Calculated properties

## zeta-Sn₃Cu₁₀ (P6₃/m)
r2SCAN+rVV10 results
volume of the unit cell (Z = 2): 355.7 Å³

## MoNbTiGe (P4mm)
AM05 results
volume of the conventional unit cell: 62.61 Å³
number of atoms in the cell: 4
volume per atom: 15.65 Å³

## CoNaKO₃ (C2/c)
r2SCAN+U results
cell volume V: 319.4 Å³
number of formula units Z: 4
volume per atom: 13.31 Å³

## Mo₃Ag (Cmmm)
DFT-PBE results
cell volume (Z = 2): 130.0 Å³

## BiCuSrS₃ (P2₁/m)
MACE-MPA-0+D3(BJ) (machine-learned potential) results
conventional cell volume (12 atoms): 279.0 Å³

## AlPdMg₂ (P4/mmm)
DFT-PBEsol results
volume of the conventional unit cell: 66.97 Å³
number of formula units Z: 1

## ZnBaH₄ (Pnma)
DFT-r2SCAN results
volume of the unit cell (24 atoms): 333.8 Å³

## Zr₆CAs (R-3)
SevenNet-0 (machine-learned potential) results
conventional cell volume (hexagonal axes): 478.9 Å³
number of formula units Z: 3
volume per atom: 19.96 Å³

## PtNiZr₄Ge₂Si₂ (Cm)
PET-OMat-S (machine-learned potential) results
cell volume V: 342.7 Å³
number of atoms in the cell: 20

## InNaSe₂ (Fd-3m)
r2SCAN+rVV10 results
conventional cell volume: 1496 Å³
number of formula units Z: 16
volume per atom: 23.38 Å³

## Ta₄GeB (P4/mcc)
DFT-r2SCAN results
unit-cell volume (12 atoms): 181.6 Å³

## Na₅P₃O₁₀·6H₂O (P-1)
r2SCAN+rVV10 results
cell volume: 731.5 Å³
number of atoms in the cell: 72

## KSi₂P₃ (C2/c)
revPBE results
conventional cell volume: 2281 Å³
number of formula units Z: 16

## Zr₂GeO₆ (Immm)
SevenNet-l3i5 (machine-learned potential) results
volume of the unit cell: 193.9 Å³
number of atoms in the cell: 18

## In₂Mg (Cmcm)
DFT-r2SCAN results
cell volume V: 293.3 Å³
number of atoms in the cell: 12

## AsP (P-3m1)
r2SCAN+rVV10 results
unit cell volume: 94.16 Å³
number of formula units Z: 2
volume per atom: 23.54 Å³

## Au₃LiNa₂C₆ (R32)
DFT-HSE06 results
volume of the conventional unit cell (hexagonal axes, 36 atoms): 726.1 Å³

## ZrSiO₄ (P-4m2)
DFT-PBEsol results
cell volume: 59.92 Å³
number of formula units Z: 1
volume per atom: 9.987 Å³

## NiLa₂O₂ (I4/mmm)
DFT-PBEsol results
remark: doubtful: the cell's symmetry or starting geometry may have kept it from a lower structure
volume of the conventional unit cell: 165.0 Å³
number of atoms in the cell: 10

## SrBaSb₄O₁₂ (P2/m)
PBE+D3 results
cell volume V (18 atoms): 291.0 Å³

## CrRu₂Ge (Fm-3m)
DFT-PBE results
cell volume V: 216.3 Å³
number of atoms in the cell: 16
volume per atom: 13.52 Å³

## rock-salt VC (Fm-3m)
DFT-r2SCAN results
unit cell volume: 71.38 Å³
number of atoms in the cell: 8

## VS₂ (P-62c)
r2SCAN+rVV10 results
conventional cell volume (42 atoms): 770.3 Å³

## InNbS2 (R3m)
DFT-r2SCAN results
unit cell volume (hexagonal axes): 253.2 Å³
number of formula units Z: 3